Computed values

Task: estimate the r²SCAN result for Zr$_4$MnN$_2$ in Cmcm.
Answer: bulk modulus 148 GPa

Task: estimate the r²SCAN result for Zr$_6$CO$_2$ in P$\bar{3}$1m.
Answer: bulk modulus 166 GPa